crystal & space group & system & theory & remark & result \\
\hline
ZrPtZn2 & F-43m & - & r2SCAN meta-GGA & - & ε$_{2}$ at 0.5 eV excluding the intraband (Drude) term 1.2; ε$_{2}$ at 0.75 eV excluding the intraband (Drude) term 16; ε$_{2}$ at 1 eV excluding the intraband (Drude) term 23; ε$_{2}$ at 1.25 eV excluding the intraband (Drude) term 29; ε$_{2}$ at 1.5 eV excluding the intraband (Drude) term 35; ε$_{2}$ at 2 eV excluding the intraband (Drude) term 19 \\
In$_{4}$PbGe$_{3}$Te$_{4}$ & Pm, no. 6 & - & r2SCAN+D3(BJ) & - & atomic volume 32.8 A^3/atom \\
ScIr$_{3}$B$_{2}$ & P6/mmm, no. 191 & (0001) facet, terminated by a half-occupied layer of ScB$_{2}$ over 3 Ir & r2SCAN meta-GGA & - & work function 4.02 eV \\
P6$_{3}$mc cadmium selenide (11-20) on top of Pnma yttrium fluoride (101) & - & - & r2SCAN+rVV10 & - & work of separation per unit area 0.353 J/m2; closest atomic contact across the interface 2.36 Å; interface dipole 0.346 eV \\
MgAu6Zn6 & P6/mmm & - & r2SCAN meta-GGA & - & Fermi-level density of states g(E$_{F}$) in the presence of SOC 0.27 per eV per atom \\
MgZnPbTiO$_{6}$ & R3, no. 146 & - & PET-OMat-S (machine-learned potential) & - & incompressibility 138 GPa \\
CrCo$_{5}$ & P4/mmm, no. 123 & - & MACE-MPA-0 (machine-learned potential) & - & lowest zone-centre optic mode frequency (negative when imaginary) 107.1 cm⁻¹ \\
Si$_{2}$N$_{2}$O glass & - & bromine on the nitrogen site, site-averaged & HSE06 hybrid DFT & this method failed its lab check in oxides; a learned potential made the glass; the carrier often lies away from the defect & charge-state transition level (+2/+1) referenced to the VBM 1.60 eV; charge-state transition level (+2/+1) under the CBM 3.08 eV; charge-state transition level (+1/0) referenced to the VBM 0.79 eV; charge-state transition level (+1/0) under the CBM 3.89 eV; charge-state transition level (0/-1) referenced to the VBM 3.68 eV; charge-state transition level (0/-1) under the CBM 1.01 eV \\
ZrAuZn$_{2}$ & F-43m, no. 216 & aluminum on the zinc site (next to 4 Au and 4 Zn), 1 of 16 replaced & AM05 & doubtful: it includes the strain energy of another functional's geometry & substitutional energy -0.04 eV \\
NdCuSe$_{2}$ & P2$_{1}$/c, no. 14 & - & r2SCAN meta-GGA & - & elastic stiffness constant C$_{46}$ -3.8 GPa \\
lanthanum diselenide & Pma2, no. 28 & - & TM & doubtful: it includes the strain energy of another functional's geometry & formation energy -1.86 eV atom⁻¹ \\
In4GaPAs4 & R3m & +4.5% biaxial strain in the (0001) plane, other dimensions held & rev-vdW-DF2 & doubtful: the gap is so narrow that the bands may be crossed or inverted & theoretical energy gap 0.03 eV \\